DFT results

Al4 Ba3 O9 (No. 2), V_O, 2i, frac. coords. 0.04 0.79 0.37, growth conditions minimizing the defect's E_form by r2SCAN with HSE06 band edges (remark: further charges may be stable) → defect formation enthalpy with the Fermi energy at midgap -0.76 eV
Os/Al2O3 interface by r2SCAN with HSE06 band edges (remark: a learned potential made the glass; doubtful) → Schottky barrier Φp 3.87 eV
wurtzite GaN (No. 186) by RPBE → compression modulus 161 GPa [experiment: bulk modulus = 188 GPa (hexagonal)]
Nb (111)/InSe (0001) [P-6m2] stack by r2SCAN+rVV10 → shortest interfacial contact distance 2.54 Å, interfacial dipole energy -1.28 eV
Np1 S4 Sn1 Tl2 (No. 10) by r2SCAN+rVV10 → electron DOS mass mde 5.9 m₀, electron effective density of states (Nc) at 300 K 3.6e+20 cm^-3, energy of the next same-spin conduction band above the lowest conduction band 0.07 eV, effective mass (holes) 0.39 m₀, hole density-of-states effective mass 0.46 m₀, effective density of states in the valence band at 300 K 7.9e+18 cm^-3
MgZr4O9 (C2/m) by r2SCAN → shear modulus G 75 GPa, Young's modulus E 197 GPa
NiAgIr3 (Cm) by MACE-MPA-0 (machine-learned potential) → ΔHf 0.23 eV/atom
Co3 La2 O9 Sr1 (No. 15) by r2SCAN+U → mean atoms-in-molecules (AIM) basin volume for Sr 15.4 Å³, mean atoms-in-molecules (AIM) basin volume for La 17.2 Å³, mean atoms-in-molecules (AIM) basin volume for Co 7.1 Å³, mean atoms-in-molecules (AIM) basin volume for O 11.6 Å³
Cr5 S8 Tl1 (No. 12) by r2SCAN and PBEsol+U → ν of the strongest IR band 349 1/cm, infrared intensity IIR of the strongest IR-active phonon 903 km/mol, total infrared absorption intensity 4456 km/mol, maximum polar-mode LO frequency ωLO 387 1/cm
Sc5 Se4 Si1 (100) (No. 87), 4.3 Å thick by r2SCAN → average nearest-neighbor distance 2.596 Å, slab thickness between the outermost nuclei 3.924 Å, shortest interatomic contact 2.532 Å
Zr (10-11)/HfB2 (11-20) stack, coincidence cell 2 by r2SCAN+rVV10 → work of separation 5.37 J/m2, shortest interfacial contact distance 2.52 Å, V_CPD -0.618 eV
CuAlGeTe4 (I-4), electrons by HSE06 + spin-orbit coupling → S at carrier concentration 1e+18 cm⁻³ and T = 300 K -377 μV/K, S at carrier concentration 1e+19 cm⁻³ and T = 300 K -189 μV/K, S at carrier concentration 1e+20 cm⁻³ and T = 300 K -59 μV/K
chalcopyrite BeSnAs2 (I-42d) by r2SCAN → specific heat capacity at 300 K 0.316 kJ/(kg K)
wulfenite (PbMoO4) (I41/a), at 300 K by r2SCAN → κL 1.3 W/m·K, lattice contribution to thermal conductivity in the isotopically pure limit 1.4 W/m·K, κ_lat (grain size 100 nm) 1.2 W/m·K, thermal diffusivity of the lattice 0.62 mm²/s, constant-volume volumetric heat capacity ρc_v 2.17 MJ/(m³ K), heat-capacity-weighted anharmonic phonon linewidth as a percentage of frequency 4.6 [experiment: thermal conductivity = 1.5 W/(m K) (scheelite, single crystal, 298 K)]
KNaMnSi4O10 (P-1) by r2SCAN+U → compression modulus 51 GPa
La1 Mo1 N3 (100) (No. 99) by r2SCAN → surface ionization energy 4.98 eV